DFT results

At the r²SCAN+SOC level, HfZrSe4 [C2/m] shows a spin-orbit split-off energy of 0.50 eV, a magnitude of the valence-band spin splitting of 0.00 meV, a valence-band spin-splitting coefficient α of 0.00 eV Å, a conduction-electron spin splitting of 0.00 meV and a linear spin-splitting coefficient of the conduction band of 0.00 eV Å.
At the r²SCAN+U level, YCu<sub>3</sub>O<sub>4</sub> [No. 223] shows an Y 4d PDOS at E<sub>F</sub> (states/eV/Y atom) of 0.011, a Cu 3d PDOS at E<sub>F</sub> (states/eV/Cu atom) of 0.37 and an O 2p PDOS at E<sub>F</sub> (states/eV/O atom) of 0.12.